Calculated properties

Calculations on a Hg monovacancy in Ag2HgSiS4 (I-42m, tetragonal) (in the growth regime where the defect forms most readily) with r2SCAN with HSE06 band edges yield a defect formation energy ΔHD,q (q = +2, EF = EV) of 1.48 eV, a defect formation energy ΔHD,q (q = +1, EF = EV) of 1.93 eV, a defect formation energy ΔHD,q (q = 0, EF = EV) of 1.77 eV, a defect formation energy ΔHD,q (q = -1, EF = EV) of 2.27 eV and a defect formation energy ΔHD,q (q = -2, EF = EV) of 2.52 eV.
Calculations on Mg vacancy in MgHgSi2P4 (I-4) (in the growth that favours it most) with r2SCAN with HSE06 band edges (remark: further charges may be stable) yield a defect formation energy ΔHD,q (q = +4, EF = EV) of 1.10 eV, a defect formation energy ΔHD,q (q = +3, EF = EV) of 1.37 eV, a defect formation energy ΔHD,q (q = +2, EF = EV) of 1.83 eV, a defect formation energy ΔHD,q (q = 0, EF = EV) of 2.95 eV, a defect formation energy ΔHD,q (q = -1, EF = EV) of 3.16 eV and a defect formation energy ΔHD,q (q = -2, EF = EV) of 3.96 eV.
With r2SCAN with HSE06 band edges, we obtain for Zn on Pt's site in Sr3ZnPtO6 (R-3c) (in the growth that favours it most) (remark: further charges may be stable) a defect formation energy ΔHD,q (q = -1, EF = EV) of 2.81 eV and a defect formation energy ΔHD,q (q = -2, EF = EV) of 4.13 eV.
With r2SCAN+rVV10 with HSE06 band edges, we obtain for O-site F in AgVO3·H2O (Pnma, orthorhombic) (Wyckoff position 4c at (0.45, 0.25, 0.84), growth conditions giving the defect its lowest formation energy) (remark: further charges may be stable) a defect formation energy ΔHD,q (q = +1, EF = EV) of -1.06 eV and a defect formation energy ΔHD,q (q = 0, EF = EV) of 0.41 eV.